{"compound": "BaVF7", "space_group": "#11", "method": "PBE+U", "unit cell volume [Å³]": 260.1, "number of formula units Z": 2, "volume per atom [Å³]": 14.45}
{"compound": "Lu2RhNi3", "space_group": "#166", "method": "PET-OMat-S (machine-learned potential)", "volume of the conventional unit cell (hexagonal axes, 18 atoms) [Å³]": 275.1, "volume per atom [Å³]": 15.28}
{"compound": "orthorhombic BaSi2O5", "method": "DFT-r2SCAN", "volume of the unit cell (Z = 4) [Å³]": 483.5, "volume per atom [Å³]": 15.11}
{"compound": "MgSc2B6", "space_group": "#191", "method": "DFT (LDA)", "cell volume (9 atoms) [Å³]": 84.93, "volume per atom [Å³]": 9.437}
{"compound": "Pd4TeSe3I8", "space_group": "#8", "method": "rev-vdW-DF2", "unit-cell volume [Å³]": 925.8, "number of atoms in the cell": 32}
{"compound": "Zr2NP", "space_group": "R-3m", "method": "PET-OMat-S (machine-learned potential)", "unit cell volume (hexagonal axes, 12 atoms) [Å³]": 182.7}
{"compound": "BaAl2S4", "space_group": "I422", "method": "vdW-DF2", "unit cell volume (14 atoms) [Å³]": 381.9, "volume per atom [Å³]": 27.28}
{"compound": "RbBaBr3", "space_group": "#62", "method": "DFT-r2SCAN", "unit-cell volume [Å³]": 764.0, "number of atoms in the cell": 20, "volume per atom [Å³]": 38.20}
{"compound": "Ca2Co3Ga9", "space_group": "#15", "method": "DFT-r2SCAN", "volume of the conventional unit cell [Å³]": 877.0, "number of formula units Z": 4}
{"compound": "GeSi2N4", "space_group": "Pm", "method": "DFT-PBE", "unit cell volume [Å³]": 159.5, "number of formula units Z": 2}
{"compound": "BaMgSn6", "space_group": "#123", "method": "DFT-r2SCAN", "cell volume V [Å³]": 248.5, "number of atoms in the cell": 8}
{"compound": "MgCdS2", "space_group": "I-42d", "method": "DFT-PBEsol", "unit cell volume [Å³]": 377.6, "number of atoms in the cell": 16}